First-principles data

Crystal & Space group & Theory & Nearest neighbours (Pd–As) [Å] & Nearest neighbours (Pd–Cd) [Å] \\
\hline
Pd5CdAs & P4/mmm & r²SCAN & 2.49 & 2.83 \\